Computed values

compound & symmetry & functional & remark & result \\
\hline
copper germanate (CuGeO$_{3}$) & #14 & r2SCAN+U+rVV10 & - & cell volume (Z = 4) 202.8 Å³ \\
Lu2CN2O2 & P63/mmc & r2SCAN & - & unit cell volume 183.2 Å³; number of formula units Z 2 \\
Mg$_{2}$VRh$_{3}$ & #65 & r2SCAN & - & cell volume (Z = 4) 343.0 Å³ \\
CdMg$_{7}$S$_{6}$Se$_{2}$ & #156 & r2SCANh & - & volume of the unit cell (16 atoms) 379.3 Å³; volume per atom 23.70 Å³ \\
ZrHf$_{2}$CuN & #123 & LDA & - & unit cell volume 79.08 Å³; number of atoms in the cell 5 \\
Sn$_{7}$Ge$_{6}$PbSi$_{2}$ & #6 & HISS & - & cell volume V (16 atoms) 447.9 Å³; volume per atom 27.99 Å³ \\
Ni2Co7 & Immm & r2SCAN & - & volume of the conventional unit cell 192.9 Å³; number of formula units Z 2 \\
InGaAl2Sb4 & Cm & r2SCAN & - & volume of the unit cell (16 atoms) 490.1 Å³ \\
BaFeTeO$_{6}$ & #149 & PET-OMat-S+D3(BJ) (machine-learned potential) & - & unit-cell volume 136.9 Å³; number of formula units Z 1 \\
Hf$_{3}$RuZn$_{2}$ & #123 & r2SCAN & - & unit cell volume (6 atoms) 104.3 Å³ \\
Nb$_{8}$Ni & #139 & r2SCAN & - & unit-cell volume (Z = 2) 309.9 Å³; volume per atom 17.22 Å³ \\
Ca$_{2}$NiCuN & #123 & r2SCAN & - & unit cell volume (5 atoms) 87.10 Å³ \\
La$_{2}$As & #139 & r2SCAN+rVV10 & - & unit-cell volume (12 atoms) 342.2 Å³ \\
HfTa3Si4 & Pm & LDA & - & cell volume V (8 atoms) 120.4 Å³ \\
BaAl$_{2}$Mn$_{2}$O$_{8}$ & #147 & SevenNet-l3i5 (machine-learned potential) & - & cell volume V (13 atoms) 215.2 Å³ \\
nickel iodide (NiI$_{2}$) & #12 & rVV10 & - & unit cell volume (Z = 2) 177.8 Å³ \\
Ag2SiSTe2 & Cmc21 & PET-OMAD-S (machine-learned potential) & - & unit cell volume 619.8 Å³; number of formula units Z 4 \\
La3GaO6 & Cmc21 & r2SCAN & - & cell volume (40 atoms) 632.4 Å³ \\
GdOs$_{2}$Si$_{2}$ & #139 & MACE-MPA-0 (machine-learned potential) & - & cell volume V 172.0 Å³; number of formula units Z 2 \\
Mg$_{2}$PdAl$_{3}$ & #194 & r2SCAN & - & cell volume V 204.8 Å³; number of formula units Z 2 \\
CaCu$_{2}$Ge$_{2}$ & #139 & r2SCAN+rVV10 & - & cell volume V (Z = 2) 170.1 Å³ \\
CoPtSSe & #187 & PBE & not the ground state & volume of the conventional unit cell (Z = 4) 255.7 Å³; volume per atom 15.98 Å³ \\
HgIn$_{2}$PbBr$_{4}$ & #12 & SevenNet-l3i5 (machine-learned potential) & doubtful: it relaxed to a cell whose proportions differ from the given one's by over 8% & conventional cell volume 584.5 Å³; number of formula units Z 2; volume per atom 36.53 Å³ \\
NbTaGe$_{2}$Sb$_{2}$ & #99 & PET-OMat-S (machine-learned potential) & - & cell volume V 117.0 Å³; number of formula units Z 1 \\
Ta$_{3}$Pt$_{2}$ & #69 & HSE06 & - & unit cell volume (Z = 4) 338.2 Å³ \\
Lu3GeV8O24 & P1 & HSE06 & - & cell volume 412.9 Å³; number of formula units Z 1 \\
Cd$_{4}$S$_{2}$TeSe & #1 & SevenNet-0 (machine-learned potential) & - & volume of the unit cell 471.5 Å³; number of formula units Z 2; volume per atom 29.47 Å³ \\
Cd$_{3}$S$_{2}$Se & #71 & r2SCAN & - & unit cell volume (12 atoms) 254.9 Å³ \\
SrSb$_{3}$ & #12 & PBEsol & - & volume of the unit cell (16 atoms) 515.6 Å³ \\
GeSSe & Ima2 & PBEsol+D3 & - & conventional cell volume (12 atoms) 310.9 Å³ \\
fcc gallium & - & PBEsol & - & conventional cell volume (4 atoms) 72.55 Å³; volume per atom 18.14 Å³ \\
Rb$_{4}$BeP$_{2}$ & #166 & PET-MAD-S 1.6 (machine-learned potential) & - & unit-cell volume (hexagonal axes) 752.5 Å³; number of formula units Z 3 \\